First-principles data

PBE run on tetragonal Al2Co (#139) finished: unit cell volume = 77.33 Å³, number of atoms in the cell = 6, volume per atom = 12.89 Å³
HSE06+D3 run on orthorhombic CoO2H (#36) finished: unit cell volume (16 atoms) = 123.2 Å³
PBEsol run on monoclinic Al2NiCu4Ag (#6) finished: unit cell volume = 100.2 Å³, number of formula units Z = 1, volume per atom = 12.52 Å³
r2SCAN run on Mg2In6Bi (C2/m) finished: unit cell volume = 460.8 Å³, number of formula units Z = 2